First-principles data

| Compound | Symmetry | Case | Theory | Result |
|---|---|---|---|---|
| δ-HAlO2 | Pmn21 | +3% biaxial strain in (001), no Poisson relaxation | DFT-HSE06 | computed band gap 7.18 eV |
| CsAu3S2 | C2 | - | HSEsol | computed least direct gap 3.63 eV; density 6.10 g/cm³; energy above competing phases 35 meV/atom |